First-principles data

compound; space group; functional; result
Na3Mg3HgPb2; P-62m; r2SCAN; "density 5.56 g/cm³; cohesive energy 1.79 eV/atom; states at Fermi level 0.485 per eV per atom"
BaNiO2; Fdd2; r2SCAN+U; density 6.15 g/cm³
Cu2LiO4V; Pc; r2SCAN; "density 4.67 g/cm³; energy above competing phases 32 meV/atom; cohesive energy 4.92 eV/atom"
B8Cu7Ti5; Pmmm; PBE; "density 6.25 g/cm³; energy above competing phases 34 meV/atom; cohesive energy 5.68 eV/atom; states at Fermi level 0.32 per eV per atom"